When A15 Nb₃Au is calculated with LDA, the cell volume (8 atoms) is 135.5 Å³.
We ran r2SCAN on ZrGe₂ (Fddd) and found that its cell volume V is 434.0 Å³, its number of atoms in the cell is 24 and its volume per atom is 18.08 Å³.
We ran LDA on Na2LiTaS4 (P-42m) and found that its cell volume V is 266.6 Å³, its number of atoms in the cell is 8 and its volume per atom is 33.33 Å³.
When Cr₂NbTe₆ (P3̄1m) is calculated with LDA (remark: not the ground state), the conventional cell volume (9 atoms) is 214.0 Å³.
When ZrSn₂ (Fddd) is calculated with HSE06, the volume of the unit cell (48 atoms) is 1220 Å³.
When Ni₁₀AlIn₅ (Immm) is calculated with MACE-MPA-0 (machine-learned potential), the unit-cell volume is 447.5 Å³, the number of formula units Z is 2 and the volume per atom is 13.98 Å³.
When Sc₄C₃ (R3̄m) is calculated with r2SCAN, the volume of the unit cell (hexagonal axes) is 304.9 Å³ and the number of formula units Z is 3.
We ran r2SCAN+rVV10 on Ba₅Al₄Bi₅ (P4nc) and found that its cell volume V is 966.3 Å³ and its number of atoms in the cell is 28.